| crystal | space group | system | functional | remark | solution energy at the solubility limit [eV] | ΔV on adding the solute [Å³ per solute atom] |
|---|---|---|---|---|---|---|
| C54 titanium digermanide | Fddd | isolated Zn impurity | DFT (r2SCAN) | it replaces Ge | 0.37 | 0.9 |
| tetragonal dimolybdenum nitride | - | dilute Nb replacing Mo | DFT (r2SCAN) | - | 0.41 | 1.7 |